Computed values

Sr-Ca-Au-Al compound SrCaAu2Al2 in P-3m1, same cell size and shape as SrCaAu2Ga2 by BEEF-vdW -> DOS near EF (about ±0.2 eV) 0.636 states/eV per atom
C4NbSi2Ta in P3m1, uniaxially strained by -0.8% along [11-20] by optB88-vdW -> DOS near EF (about ±0.2 eV) 0.401 states/eV per atom, strain energy Es 0.846 meV/atom, σ (uniaxial, tension positive) -2.584 GPa